Simulation summary

Ni$_{3}$Se$_{4}$O$_{10}$Cl$_{2}$ [C2/m, no. 12] | r²SCAN+U | total magnetic moment: 2.00 μB per formula unit
Rb$_{2}$LuInBr$_{6}$ [P2$_{1}$, no. 4] | r²SCAN+rVV10 | total magnetic moment: 0.00 μB per formula unit
CaZn$_{11}$ [I4$_{1}$/amd, no. 141] | r2SCAN | total magnetic moment: 0.00 μB per formula unit
NaCaVF$_{6}$ [P$\bar{3}$1c, no. 163] | r2SCAN (remark: another spin order may be lower) | total magnetic moment: 2.00 μB per formula unit
Cs2Li2PbO4 [C2/m] | r2SCAN | total magnetic moment: 0.00 μB per formula unit
Mn$_{4}$Al$_{3}$Si [P4/mmm, no. 123] | PBEsol (remark: another spin order may be lower) | total magnetic moment: 6.05 μB per formula unit
YSi2 [P6/mmm] | rev-vdW-DF2 | total magnetic moment: 0.00 μB per formula unit
Sr4Fe9O17 [C2] | r2SCAN (remark: another spin order may be lower) | total magnetic moment: 5.52 μB per formula unit
Li$_{2}$Al$_{2}$Si [Fdd2, no. 43] | r2SCAN | total magnetic moment: 0.00 μB per formula unit
BeGa$_{2}$O$_{4}$ [Pnma, no. 62] | r2SCAN | total magnetic moment: 0.00 μB per formula unit
Mn6PtPd [Fm-3m] | PBEsol+SOC (remark: another spin order may be lower) | total magnetic moment: 2.84 μB per formula unit
BaRh$_{2}$Ge$_{2}$As$_{4}$ [P$\bar{3}$m1, no. 164] | r2SCAN | total magnetic moment: 0.00 μB per formula unit
IrNi$_{6}$Au [P4/mmm, no. 123] | HSE12 (remark: another spin order may be lower) | total magnetic moment: 6.79 μB per formula unit
Heusler Ni2TiGa [Fm-3m] | B3LYP | total magnetic moment: 0.69 μB per formula unit
VSnSe4 [P-3m1] | PBE+D3(BJ) (remark: another spin order may be lower) | total magnetic moment: 1.11 μB per formula unit
thallium cobalt trichloride [Pbca, no. 61] | r²SCAN+U | total magnetic moment: 0.00 μB per formula unit
VCo$_{3}$ [P6$_{3}$/mmc, no. 194] | LDA | total magnetic moment: 0.00 μB per formula unit
Ba4OI6 [P63mc] | r²SCAN+rVV10 | total magnetic moment: 0.00 μB per formula unit
Hf$_{2}$VMo$_{3}$ [R$\bar{3}$m, no. 166] | PBE | total magnetic moment: 0.00 μB per formula unit
NbCo$_{3}$P$_{2}$ [P2$_{1}$/m, no. 11] | r²SCAN+rVV10 | total magnetic moment: 1.97 μB per formula unit
VSbO4 [P21/c] | r2SCAN | total magnetic moment: 0.00 μB per formula unit
SrCoGa [P4/nmm, no. 129] | r²SCAN+rVV10 | total magnetic moment: 0.00 μB per formula unit
Li$_{2}$Ni$_{2}$BiO$_{6}$ [C222$_{1}$, no. 20] | PBE+U (remark: another spin order may be lower) | total magnetic moment: 3.00 μB per formula unit
MgMoO$_{3}$(SeO$_{3}$) [P2$_{1}$3, no. 198] | HSE06 | total magnetic moment: 0.00 μB per formula unit